CaCl₆HgLi₂ [R3]
functional: DFT-r2SCAN
energy above hull: 33 meV/atom
cohesive energy: 3.21 eV/atom
density: 3.41 g/cm³
formation energy with spin-orbit coupling: -1.853 eV/atom

C₇H₄O₃S [P2₁/c]
functional: r2SCAN+rVV10
energy above hull: 222 meV/atom
cohesive energy: 5.34 eV/atom
density: 1.74 g/cm³